Computed values

formula & space group & functional & remark & result \\
\hline
CoFe₂Zn & P4mm & MACE-MPA-0 (machine-learned potential) & - & unit-cell volume 48.50 Å³; number of formula units Z 1 \\
NbVO5 & Cm & MACE-MPA-0 (machine-learned potential) & - & unit-cell volume 191.9 Å³; number of formula units Z 2 \\
Ba2Mg2AgAu3Zn2 & C2 & GGA-PBEsol & - & unit-cell volume (Z = 2) 460.5 Å³ \\
MgBeTe₂ & I-42d & r2SCAN+rVV10 & - & unit-cell volume 440.0 Å³; number of atoms in the cell 16; volume per atom 27.50 Å³ \\
Zn₁₅PdO₁₆ & P1 & r²SCAN & - & unit-cell volume 382.7 Å³; number of atoms in the cell 32; volume per atom 11.96 Å³ \\
Y₉Al₃O₂ & P-3m1 & r²SCAN & - & unit-cell volume 324.8 Å³; number of atoms in the cell 14 \\
V₆Co₆C & Fd-3m & GGA-PBE & - & unit-cell volume 1181 Å³; number of atoms in the cell 104 \\
BeCdSnSiP₄ & I-4 & r²SCAN & - & unit-cell volume 331.7 Å³; number of atoms in the cell 16; volume per atom 20.73 Å³ \\
KSrCO₃F & P-6m2 & SevenNet-0+D3(BJ) (machine-learned potential) & - & unit-cell volume 113.5 Å³; number of atoms in the cell 7 \\
Zr4C2NO & Cmmm & r²SCAN & - & unit-cell volume 201.0 Å³; number of formula units Z 2 \\
HfZrTiNi & I4/mmm & r²SCAN & - & unit-cell volume (16 atoms) 285.2 Å³ \\
HgP₂ & P6₃/mmc & r2SCAN+rVV10 & - & unit-cell volume 135.0 Å³; number of atoms in the cell 6; volume per atom 22.50 Å³ \\
SrPdTe & P-6m2 & GGA-PBEsol & - & unit-cell volume 230.9 Å³; number of atoms in the cell 9 \\
Na₉PdO₅ & R3m & r²SCAN & - & unit-cell volume (hexagonal axes, Z = 3) 664.6 Å³; volume per atom 14.77 Å³ \\
Ga₄PBiSb₂ & Pmm2 & r²SCAN & - & unit-cell volume (Z = 1) 217.2 Å³; volume per atom 27.15 Å³ \\
WV & Fd-3m & MS-B86bl & - & unit-cell volume (16 atoms) 232.9 Å³ \\
Ag2TiSTe2 & Cmc21 & LDA & doubtful: a reported test of magnetic order or of stability may not show what is said of it & unit-cell volume 531.6 Å³; number of atoms in the cell 24 \\
NbSi & Cmcm & r²SCAN & - & unit-cell volume (8 atoms) 122.7 Å³ \\
La₂AgGa & P4/mmm & r²SCAN & - & unit-cell volume (Z = 1) 109.9 Å³ \\
Ti₅Cd₂ & C2/m & PET-OMat-S (machine-learned potential) & - & unit-cell volume (Z = 2) 253.8 Å³; volume per atom 18.13 Å³ \\
TiSnS₂Te₂ & P3m1 & r2SCAN+D3(BJ) & - & unit-cell volume (Z = 1) 154.5 Å³ \\
Ti3ZnC2 & P63/mmc & r²SCAN & - & unit-cell volume (12 atoms) 150.7 Å³ \\
C₇H₄I₂Se & P2₁/m & r2SCAN+D3(BJ)-ATM & - & unit-cell volume (28 atoms) 445.7 Å³ \\
CoAlGe & P4/nmm & GGA-PBEsol & - & unit-cell volume (6 atoms) 83.13 Å³ \\
calcia & - & OFR2 & - & unit-cell volume (8 atoms) 108.8 Å³ \\
LaPdNiZn & R3m & SevenNet-l3i5 (machine-learned potential) & - & unit-cell volume (hexagonal axes, Z = 3) 233.6 Å³; volume per atom 19.47 Å³ \\
Cs₃Ac₂US₆ & C2/m & r2SCAN+rVV10 & - & unit-cell volume (24 atoms) 798.7 Å³ \\
thorium oxide & Fm-3m & MS0 & - & unit-cell volume (12 atoms) 173.8 Å³ \\
TiAu₃Zn₂ & P4/mmm & r²SCAN & - & unit-cell volume 96.59 Å³; number of formula units Z 1 \\
NiCN2 & Pnnm & r2SCAN+rVV10 & - & unit-cell volume (Z = 2) 75.20 Å³ \\
copper scandium oxide & P2/c & HSE06 & - & unit-cell volume (Z = 2) 98.16 Å³; volume per atom 12.27 Å³ \\
Au₃NbS₃Te & R3m & LDA & - & unit-cell volume (hexagonal axes, 24 atoms) 596.0 Å³; volume per atom 24.83 Å³ \\